First-principles data

Compound & Symmetry & Method & Result \\
\hline
ScSiTeSe2 & P-1 & r2SCAN+rVV10 & cell volume V (Z = 2) 266.3 Å³; volume per atom 26.63 Å³ \\
Sc2RuPd & Fm-3m & PBEsol & cell volume V (Z = 4) 263.6 Å³ \\
InVO₄ & F4̄3m & r2SCANh & cell volume V 628.0 Å³; number of formula units Z 4; volume per atom 26.17 Å³ \\
S & P21 & rev-vdW-DF2 & cell volume V (16 atoms) 439.0 Å³ \\